Compound	Symmetry	Functional	Volume of the unit cell (16 atoms) [Å³]
MgHgTe2	C2/c	r²SCAN	528.9